Computed values

Nb₆IrSb (Pm-3); r2SCAN; plasma frequency 2.68 eV; √⟨v_F²⟩ 2.23 ×10⁵ m/s; λ × ρ0 16.5 ×10⁻¹⁶ Ω m²
SrNiRuO₆ (C2); r²SCAN+U; distance to the convex hull 74 meV/atom; calculated density 4.90 g/cc
Pd3Ag4Au4 (Amm2); r2SCAN; Pd-4d N(EF) per eV per Pd atom 0.32; Ag-4d N(EF) per eV per Ag atom 0.046; Au-5d N(EF) per eV per Au atom 0.073
Cu3Al (Pmmn), Ge substituting for Cu (site 1 of 2), 1 in 24; r2SCAN; DOS near EF (about ±0.4 eV) 0.275 states/eV per atom
RaIn₂Br₆ (R3); PET-MAD-S 1.6+D3(BJ) (machine-learned potential); frequency of the lowest Γ-point optical mode (negative values denote imaginary frequencies) 15.90 1/cm
CuMnCrO4 (Imma), (001) surface, ending in Mn2O4 over Cu, from the bulk band edges; HSE06; surface EA 5.62 eV
Cr₈O₂₁ (P-1); r²SCAN+U; net spin moment 0.00 μB/atom
Y₂Pd₂Ag (P4/mbm); r2SCAN; mean Bader basin volume V_Bader of Y 15.5 Å³; mean Bader basin volume V_Bader of Pd 25.2 Å³; mean Bader basin volume V_Bader of Ag 25.8 Å³
PtSeS on ZrNI; r²SCAN+rVV10 with HSE06 band edges; conduction-band offset (PtSeS minus ZrNI) -0.318 eV
Ni2RuRh (I-4m2); r2SCAN; imaginary part of the dielectric constant due to interband transitions at 3 eV 17; imaginary part of the dielectric constant due to interband transitions at 5 eV 5.8
Na₂Ni₃O₅ (P-1); r²SCAN+U with the gap of HSE06, with independent particles; film k at 365 nm 0.66; Re(ñ) of the film at 365 nm 2.76
ordered inverse spinel Zn₂SnO₄ (P4₁22), Zn self-interstitial (Znᵢ), under the most favorable growth conditions for the defect; r²SCAN with HSE06 band edges (remark: further charges may be stable); formation energy with the Fermi level at midgap 0.00 eV